DFT results

With r2SCAN+U, we obtain for PtCuSbO6 in C2/c a formation energy of -0.96 eV/atom.
With HSE06, we obtain for the P 2p3/2 core level of Sn4C2O12P2 in P21/c a binding energy from the valence band top of 131.46 eV.